Within Boltzmann equation in r2SCAN+U, β-Cu<sub>2</sub>V<sub>2</sub>O<sub>7</sub> is found to have a relative contribution of phonon coherences to the lattice thermal conductivity at 300 K (BTE, r2SCAN+U) of 31.10 % and a mean relative phonon linewidth at 300 K (BTE, r2SCAN+U) of 5.31 %.

Sc2TiO5 [Cmc21] was studied in Boltzmann equation in r2SCAN+U+rVV10, where its relative contribution of phonon coherences to the lattice thermal conductivity at 300 K (BTE, r2SCAN+U) equals 6.46 %, its smallest principal value of the lattice thermal conductivity tensor at 300 K from the Boltzmann transport equation with r²SCAN+U equals 8.06 W m-1 K-1, its κ<sub>lat</sub> anisotropy ratio (max/min) at 300 K from BTE calculations using r2SCAN with a Hubbard U correction equals 1.25, its mean relative phonon linewidth at 300 K (BTE, r2SCAN+U) equals 2.13 % and its isotropic average of κ<sub>ph</sub> (300 K, r²SCAN+U including dispersion interactions) equals 9.4 W m-1 K-1.